First-principles data

Formula  Symmetry  Method  Result
Au6InSc  C2/m  r2SCAN meta-GGA  conventional cell volume (16 atoms) 290.6 Å³
NOZr4  Pmmm  DFT (PBEsol)  conventional cell volume (12 atoms) 188.0 Å³
O6TeW  P21  r2SCAN meta-GGA  conventional cell volume 207.9 Å³; number of formula units Z 2; volume per atom 12.99 Å³
barium zinc oxide (BaZnO2)  P3121  rigid-ion Morse (force field)  conventional cell volume 204.9 Å³; number of formula units Z 3
CuGeO2  Cmc21  DFT (PBE)  conventional cell volume 196.8 Å³; number of atoms in the cell 16; volume per atom 12.30 Å³
Ba3CeSe7  Imm2  r2SCAN+rVV10  conventional cell volume 681.1 Å³; number of formula units Z 2; volume per atom 30.96 Å³
C13H14CdCl2N2  P2/c  r2SCAN+rVV10  conventional cell volume 639.4 Å³; number of formula units Z 2
PdS6TaY2  P-1  r2SCAN+rVV10  conventional cell volume (Z = 8) 1782 Å³
B3NiW3  Cmcm  r2SCAN meta-GGA  conventional cell volume 287.6 Å³; number of formula units Z 4; volume per atom 10.27 Å³
BaBiHMg  P3m1  HSE06 hybrid DFT  conventional cell volume (4 atoms) 106.8 Å³; volume per atom 26.71 Å³
GeHf2SiV2  Cmcm  MACE-MPA-0 (machine-learned potential)  conventional cell volume 390.8 Å³; number of formula units Z 4; volume per atom 16.28 Å³
Mn2Cr4Te7S  R3m  r2SCAN meta-GGA  conventional cell volume (hexagonal axes) 1095 Å³; number of formula units Z 3